Calculated properties

When orthorhombic TlGaSnSe$_{3}$ [Cmcm] is calculated with r2SCAN+rVV10, the nearest neighbours (Ga–Se) is 2.38 Å, the nearest neighbours (Sn–Se) is 2.97 Å and the nearest neighbours (Tl–Se) is 3.32 Å. When La on Hg's site in Hg2ZnTe3 [Cc] (site 4a at 0 0.08 0, in the growth that favours it most) is calculated with r2SCAN+rVV10 with HSE06 band edges, the formation energy with Fermi level at valence band top (charge +1) is 1.04 eV, the formation energy with Fermi level at valence band top (charge 0) is 1.69 eV and the formation energy with Fermi level at valence band top (charge -1) is 3.12 eV. We ran DFT-r2SCAN on a substitutional Nb impurity at the Ta site (next to 6 Ir, 5 Si and 4 Ta) in monoclinic ZrTa$_{3}$Ir$_{4}$Si$_{4}$ [Pm] (1 in 6) and found that its substitution energy is -0.19 eV. When AlN(0001) covered by Ti$_{2}$AlC is calculated with r2SCAN with HSE06 band edges (remark: this method failed its lab check), the electron barrier is 3.16 eV and the hole barrier is 2.45 eV. We ran DFT-HSE06 on monoclinic YCuMgSe$_{3}$ [P2$_{1}$/m] and found that its electronic permittivity is 7.26, its refractive index is 2.70, its birefringence is 0.223, its reflectance below the gap is 0.210 and its electronic polarisability is 20.8 Å³ per formula unit. When CaZn3F8 [Cm] is calculated with r2SCAN shifted to the HSE06 gap, the onset of direct absorption at 1 per μm is 7.59 eV, the theoretical onset above band gap is 1.19 eV, the onset of direct absorption at 10 per μm is 8.17 eV, the direct absorption at 589 nm is 0.00 per μm and the efficiency of an ideal solar cell 0.5 μm thick by direct absorption is 0.0 %. We ran AK13 on cubic Fr$_{2}$TlGaCl$_{6}$ [Fm$\bar{3}$m] and found that its mean electronic relative permittivity is 2.856, its long-wavelength refractive index (mean over directions) is 1.690 and its birefringence (extraordinary less ordinary index) is 0.000. When a substitutional Au impurity at the Cd site (site 2 of 2) in monoclinic ordered CdIn$_{0.5}$Al$_{1.5}$O$_{4}$ [Cm] (1 in 4) is calculated with HISS, the theoretical widest gap near the Fermi level is 2.464 eV, the theoretical gap between filled and empty levels is 2.464 eV, the net spin moment of the cell is 1 μB and the largest spin moment on one atom is 0.383 μB.